Computed values

Q: What does r²SCAN give for WMnP2 (P6_3/mmc, #194)?
A: The tungsten electric field gradient (Vzz) is -10.1 ×10²¹ V/m², the W-site field-gradient asymmetry parameter is 0.00, the manganese electric field gradient (Vzz) is -2.83 ×10²¹ V/m², the Mn-site field-gradient asymmetry parameter is 0.00, the Mn quadrupolar coupling magnitude is 22.6 MHz and the highest pure quadrupole resonance frequency of manganese is 6.78 MHz.

Q: What does r2SCAN+rVV10 give for the cubic Ni3Ge(110)/1T'-MoTe2(001) interface?
A: The work of separation (WoS) is 1.93 J/m², the shortest nearest-neighbor distance across the interface is 2.45 Å and the ΔΦ (Ni3Ge relative to MoTe2) is -0.14 eV.

Task: estimate the GW (G₀W₀@HSE06) result for Mg2GeSiAs4 (I-4).
Answer: calculated band gap 2.08 eV

Q: What does r2SCAN+SOC give for the Pt2B (010) surface (Pnnm, #58) (film thickness 11.2 Å)?
A: The work function is 5.09 eV.

Task: estimate the r2SCAN+U result for Y2NiPdO6 (C2/m).
Answer: largest sphere-integrated spin magnetisation 1.61 μ_B

Task: estimate the r²SCAN result for the (010) surface of GaRuO4 (Cmmm).
Answer: work function 7.01 eV

Task: estimate the HSE06 with spin–orbit coupling result for holes in Li4Pt3Si (R32).
Answer: Seebeck coefficient S at T = 300 K and doping concentration 1e+18 cm⁻³ 0 uV/K, Seebeck coefficient S at T = 300 K and doping concentration 1e+19 cm⁻³ 0 uV/K, Seebeck coefficient S at T = 300 K and doping concentration 1e+20 cm⁻³ 0 uV/K and Seebeck coefficient S at T = 300 K and doping concentration 1e+21 cm⁻³ 3 uV/K

Q: What does r2SCAN+rVV10 give for I4/mmm WSi2(001) on P63mc CdSe(11-20)?
A: The shortest nearest-neighbor distance across the interface is 2.38 Å and the interface dipole (ID) is -0.19 eV.

Task: estimate the r2SCAN+rVV10 result for TlErSe2 (R-3m, #166).
Answer: Tl RMS displacement per axis at 298 K 0.148 Å, Er RMS displacement per axis at 298 K 0.093 Å and Se RMS displacement per axis at 298 K 0.096 Å

Q: What does r²SCAN give for Sr2CaSi2 (Immm, #71)?
A: The ε1 at 633 nm is 14 and the imaginary part of the dielectric constant at a wavelength of 633 nm is 19.

Task: estimate the GGA-PBEsol result for Bi2Ge2O7 (C2/m, #12) (external pressure of 12 GPa).
Answer: softest optical mode frequency at q = 0 (negative if unstable) 50.58 cm⁻¹, relative permittivity εr (electronic contribution, averaged over directions) 5.509 and n_avg (long-wavelength limit, mean over directions) 2.347

Q: What does r²SCAN give for SnTaS2 (P-6m2, #187)?
A: The stiffness matrix element C11 is 171 GPa, the stiffness matrix element C12 is 53.1 GPa, the stiffness matrix element C13 is 21.4 GPa, the stiffness matrix element C33 is 186 GPa and the stiffness matrix element C44 is 10.7 GPa.